DFT results

C12H6N4O2Zn (Pc, monoclinic); r2SCAN+rVV10; energy above hull: 232 meV/atom; cohesive energy: 5.46 eV/atom; density: 1.94 g/cm³